Compound	Space group	Functional	Result
Ca1 Mg1 Mo2 O8	I$\bar{4}$m2	r2SCAN meta-GGA	conduction-band effective mass 1.50 m0
Cu1 Pb24 Sn7 Te32	R3m	r2SCAN+rVV10	crystallographic density D$_{x}$ 7.67 g/cm³; E$_{compound}$ − E$_{competing}$ phases 17 meV atom⁻¹; cohesive energy of the solid 3.27 eV atom⁻¹; D(E$_{F}$) 0.16 per eV per atom
Pb6S5Se	C2/m	SevenNet-l3i5 (machine-learned potential)	VRH shear modulus G 24.02 GPa; polycrystalline Young's modulus (Hill) 62.32 GPa; VRH Poisson's ratio 0.297; polycrystalline longitudinal elastic wave velocity v$_{l}$ 3.347 km s⁻¹; polycrystalline shear wave velocity 1.798 km s⁻¹; Debye temperature Θ$_{D}$ from the average sound velocity 197.8 K
SrPbCdCl6	P42nm	r2SCAN+rVV10	E$_{form}$ -1.87 eV atom⁻¹